DFT results

K2NaLiNb4O8 [P-3m1] by HSE06, on r²SCAN+rVV10's cells => change in the HSE06 band gap for 1% of stretch in the plane -251 meV